1. vulcanite CuTe (Pmmn): r2SCAN+D3(BJ) unit-cell volume 89.63 Å³, number of atoms in the cell 4
2. KCa$_4$(AsO$_4$)$_3$ (C2/c): r2SCAN meta-GGA volume of the unit cell 1159 Å³, number of formula units Z 4